Computed values

r2SCAN+U predicts that orthorhombic CsSrFeF₆ [Imma, #74] has a field gradient Vzz (Cs) of 5.24 ×10²¹ V/m², a field gradient's asymmetry (Cs) of 0.47, a quadrupole coupling size (Cs) of 0.435 MHz, a highest NQR line (Cs) of 0.091 MHz, a field gradient Vzz (Sr) of 9.23 ×10²¹ V/m² and a field gradient's asymmetry (Sr) of 0.80.
r²SCAN gives the 119Sn Mössbauer spectrum of monoclinic SnGe₂O₆ [C2/c, #15] an isomer shift against CaSnO3 or SnO2 (Sn) of 0.02 mm/s, a quadrupole splitting (Sn) of 0.55 mm/s, a field gradient Vzz (Sn) of -6.35 ×10²¹ V/m² and a field gradient's asymmetry (Sn) of 0.54.
r²SCAN predicts that monoclinic Li₂CuUSe₄ [P2/m, #10] has a volume of 21.1 Å³ per atom.
r²SCAN predicts that cubic Zn₄B₆O₁₂Te [I4̄3m, #217] has a powder d of 0.77 pm/V, a largest d with pump and harmonic polarised alike of 1.06 pm/V, a refractive index of 1.872 and a Miller ratio of 0.049 pm/V.
vdW-DF-cx gives trigonal Rh₂In₃ [P3̄m1, #164] (under 4 GPa) a calculated band gap of 0.00 eV.
HSE gives rhombohedral Fr₂RbEuCl₆ [R3̄m, #166] a calculated least direct gap of 2.80 eV.
r²SCAN predicts that cubic CaLaAgGa [F4̄3m, #216] has a states at the Fermi level per eV per atom of its element (Ca 3d) of 0.40, a states at the Fermi level per eV per atom of its element (La 5d) of 0.77, a states at the Fermi level per eV per atom of its element (La 4f) of 0.13, a states at the Fermi level per eV per atom of its element (Ag 4d) of 0.076, a states at the Fermi level per eV per atom of its element (Ga 4s) of 0.027 and a states at the Fermi level per eV per atom of its element (Ga 4p) of 1.10.
WC gives neutral antisite Sn on the Hf sublattice (SnHf) (site 2 of 3) in triclinic Hf₅C₃Sn₂ [P1̄, #2] (30 atoms/cell) a density of states within about 0.4 eV of the Fermi level of 0.305 states/eV per atom.